With HSE06, we obtain for Ca on Al's site in amorphous HfAl2O5 (remark: this method failed its lab check; a learned potential made the glass) a σ of ε(0/-1) − E$_{VBM}$ over sites of 0.12 eV.

With HSE06, we obtain for RbLiWBr6 in C2/c a largest absolute integrated magnetization in any W atomic sphere of 1.35 μ_B.

Calculations on In4GaAlN6 in P3m1 with SCAN+rVV10 yield a volume of 14 Å³/atom.

With r2SCAN, we obtain for K$_{4}$GeO$_{4}$ in P2$_{1}$/c an electron effective mass along an axis tilted 13 degrees from [101] of 0.45 m_e, an electron effective mass along the b axis of 0.46 m_e and an electron effective mass along an axis tilted 14 degrees from [10$\bar{1}$] of 0.47 m_e.